Computed values

crystal, space group, case, theory, remark, result
Rb2PbSi3O9, P6_3/m, -, r2SCAN meta-GGA, -, energy above hull (E_hull) 0.0 meV atom⁻¹; E_coh 5.41 eV atom⁻¹; ρ 4.51 g/cm3; heat of formation with spin-orbit effects included -2.462 eV atom⁻¹
Rb2CdBr4, I4/mmm, -, MACE-MPA-0 (machine-learned potential), -, polycrystalline shear modulus in the Voigt-Reuss-Hill approximation 5.64 GPa; polycrystalline Young's modulus (Hill) 14.78 GPa; elastic modulus C11 25.19 GPa; elastic modulus C12 4.34 GPa; elastic modulus C13 8.61 GPa; elastic modulus C33 23.89 GPa
Y2CoSb, P21/m, -, r2SCAN meta-GGA, -, "normalized volume derivative of the magnetic moment, (V/M)(dM/dV) 1.07; modulus of hydrostatic compression 72.0 GPa"
Mg3Si2O5(OH)4, P31m, -, r²SCAN+rVV10, -, avg. Bader charge (Mg) 1.76 e; avg. Bader charge (H) 0.58 e; avg. Bader charge (Si) 3.33 e; avg. Bader charge (O) -1.59 e
TaCoGe, Pnma, free holes, r²SCAN with spin–orbit coupling, "The undoped crystal's own electrons and holes change the coefficient by 10 μV/K or more up to 10²¹ per cm³ at 300 K, up to 10²¹ at 600 K and up to 10²¹ at 900 K, and the second set's often at heavier doping and lower temperature too. Those values, of which some even have their sign reversed, hang on the overlap, and on giving electrons and holes the same relaxation time. HSE06 gives these bands no gap", Seebeck coefficient at 600 K and a carrier concentration of 1e+18 cm⁻³ -9 μV/K; Seebeck coefficient at 600 K and a carrier concentration of 1e+19 cm⁻³ -9 μV/K; Seebeck coefficient at 600 K and a carrier concentration of 1e+20 cm⁻³ -6 μV/K; Seebeck coefficient at 600 K and a carrier concentration of 1e+21 cm⁻³ 17 μV/K
"BeSiN2(100)/CaO(100) interface, fit 2", -, -, r²SCAN+rVV10, -, ideal work of separation (W_sep) 1.71 J/m^2; minimum atom–atom distance between film and substrate 1.67 Å; interface dipole potential 2.48 eV
CaSc3S4, Cmmm, -, r2SCAN meta-GGA, -, calculated energy gap 0.00 eV
RbSmS2(0001) covered by hexagonal BN(0001), -, -, r²SCAN+rVV10 with HSE06 band edges, 4f levels left out, valence band offset of BN with respect to RbSmS2 -3.27 eV; conduction band offset of BN with respect to RbSmS2 -0.84 eV
Dy2O3, Ia-3, point defect As_{O}, r²SCAN with HSE06 band edges, further charges may be stable, emission FWHM at room temperature for hole capture in charge state -1 0.60 eV
VNi2 on diamond(001), -, -, r²SCAN with HSE06 band edges, this method failed its lab check, barrier height ΦBn 4.44 eV; barrier height ΦBp 0.86 eV
Y2Mo4O15, P2_1/c, point defect Mg_{Y}, HSE06 hybrid DFT, further charges may be stable, (+/−) charge transition level above the VBM 1.15 eV; (+/−) charge transition level below the CBM 3.65 eV
BaAgSn, P63/mmc, -, MACE-MPA-0 (machine-learned potential), -, average volume per atom 33.4 Å³ per atom